Calculated properties

Within r2SCAN+rVV10, monoclinic CaSrBa2Se4 (P2/m, No. 10) is found to have a stiffness matrix element C11 of 77.5 GPa, a stiffness matrix element C12 of 23.9 GPa, a stiffness matrix element C13 of 31.6 GPa, a stiffness matrix element C22 of 77.3 GPa, a stiffness matrix element C23 of 31.8 GPa and a stiffness matrix element C33 of 73.1 GPa.